[r2SCAN meta-GGA] ThNiIrGa2 in P4/nmm: conventional cell volume = 177.9 Å³, number of atoms in the cell = 10
[GGA-PBEsol] InBPAs in P3m1: conventional cell volume (Z = 1) = 76.28 Å³